Simulation summary

[r2SCAN+D4] CPNBr₂ (space group No. 62): unit-cell volume (Z = 4) = 500.2 Å³
[PET-OMat-S (machine-learned potential)] Li2CP2 (space group I4/mmm): unit-cell volume = 241.7 Å³, number of formula units Z = 2
[DFT-r2SCAN] double perovskite Ba₂InTaO₆: unit cell volume (40 atoms) = 572.8 Å³
[vdW-DF2] Ta₃S₂ (space group No. 139): conventional cell volume = 196.8 Å³, number of atoms in the cell = 10
[DFT-r2SCAN] SrLaNi₄Si₂ (space group No. 187): unit cell volume = 143.0 Å³, number of atoms in the cell = 8
[DFT-PBE] ZrSi₂ (space group No. 63): cell volume V (12 atoms) = 201.4 Å³
[DFT-r2SCAN] Pd₄AuTe (space group No. 65): unit cell volume = 199.8 Å³, number of atoms in the cell = 12, volume per atom = 16.65 Å³
[r2SCAN+rVV10] NaLi₂AlF₆ (space group No. 142): cell volume (Z = 16) = 1682 Å³, volume per atom = 10.51 Å³
[PET-OMat-S (machine-learned potential)] Ca₅Zn₄Ga (space group No. 123): cell volume V = 250.1 Å³, number of formula units Z = 1, volume per atom = 25.01 Å³
[N12] Hf₃Pd₃BiSb₂ (space group No. 189): unit cell volume = 174.3 Å³, number of atoms in the cell = 9, volume per atom = 19.37 Å³
[DFT-r2SCAN] Be₂Si₂BiSb₃ (space group No. 5): volume of the unit cell (Z = 2) = 403.2 Å³, volume per atom = 25.20 Å³
[MACE-MPA-0 (machine-learned potential)] CoAgCu₂ (space group No. 10): volume of the conventional unit cell (4 atoms) = 53.58 Å³, volume per atom = 13.39 Å³
[DFT-PBEsol] InGa₃As₂P₂ (space group No. 25): unit cell volume = 181.0 Å³, number of formula units Z = 1
[DFT-r2SCAN] MgInAlF₆ (space group No. 149): unit-cell volume (9 atoms) = 135.9 Å³
[DFT-r2SCAN] NaTl-type LiCd (space group Fd-3m): unit-cell volume (16 atoms) = 297.0 Å³
[DFT-PBEsol] Mg4AuCu2Ga (space group R-3m): cell volume (hexagonal axes) = 393.0 Å³, number of atoms in the cell = 24
[DFT-r2SCAN] Li₂AuBi (space group No. 216): unit cell volume = 306.6 Å³, number of atoms in the cell = 16
[DFT-r2SCAN] Pt₄CuB₂ (space group No. 164): unit cell volume (7 atoms) = 89.04 Å³
[HISS] NbAuAl (space group No. 194): volume of the unit cell (6 atoms) = 99.01 Å³
[SCAN+rVV10] SrBrI (space group No. 129): unit cell volume = 206.5 Å³, number of atoms in the cell = 6
[DFT-PBEsol] LuNi₄Ge (space group No. 216): cell volume V (24 atoms) = 311.2 Å³
[SCAN+rVV10] InBi (space group No. 136): unit cell volume = 315.9 Å³, number of formula units Z = 4
[DFT-PBE] CrTiN2 (space group Imm2): unit cell volume (Z = 2) = 70.80 Å³
[rev-vdW-DF2] NbS₂ (space group No. 42): volume of the unit cell = 232.9 Å³, number of atoms in the cell = 12, volume per atom = 19.41 Å³
[DFT-PBEsol] LuSe₂ (space group No. 28): volume of the conventional unit cell (Z = 4) = 255.1 Å³
[r2SCAN+rVV10] Hf₂TiO₆ (space group No. 14): cell volume = 392.4 Å³, number of atoms in the cell = 36
[DFT-r2SCAN] CoNi₄Ga₅ (space group No. 166): cell volume (hexagonal axes) = 357.6 Å³, number of atoms in the cell = 30
[PBE+D3(BJ)] InSb3Se2Te4 (space group Pm): unit cell volume = 291.8 Å³, number of formula units Z = 1
[r2SCAN+rVV10] RbNa2Au3Bi2 (space group R-3m): volume of the conventional unit cell (hexagonal axes, Z = 3) = 659.0 Å³, volume per atom = 27.46 Å³
[r2SCAN0] Mg₁₅BeO₁₆ (space group No. 137): unit cell volume (Z = 2) = 849.3 Å³
[DFT-HSE06] Na₃VB₆O₁₃ (space group No. 19) (remark: it relaxed far from the starting structure): unit cell volume (Z = 4) = 1002 Å³, volume per atom = 10.89 Å³
[rVV10] ZrS₃ (space group No. 11): unit cell volume = 171.2 Å³, number of formula units Z = 2